First-principles data

formula & space group & theory & result \\
\hline
La2CoGeO6 & P2_1/c & r²SCAN+U & net moment 0.00 μB/formula unit \\
Ni10Ga3Al3 & Pm & DFT-PBE & net moment 0.00 μB/formula unit \\
pyrite-type ruthenium diselenide & - & DFT-r2SCAN & net magnetic moment per formula unit 0.00 μB \\
Ba2CaRuSe6 & I4/m & DFT-r2SCAN & total magnetic moment per formula unit 0.00 μB \\
ZrTaB8 & Amm2 & DFT-r2SCAN & magnetic moment 0.00 μB per formula unit \\
Rb3Ga13As10 & Pm-3 & r²SCAN+rVV10 & magnetic moment per formula unit 0.00 μB \\
inverse spinel cupric ferrite & Imma & r²SCAN+U & net magnetic moment per formula unit 1.00 μB \\
TaNiB & Cmcm & DFT-PBEsol & magnetic moment 0.00 μB per formula unit \\